[r²SCAN] FeRuRhSi (#216): interband ε2 at 3 eV = 23, interband ε2 at 5 eV = 9.0
[GGA-PBEsol] In2AlNP2 (#156): bulk modulus = 86 GPa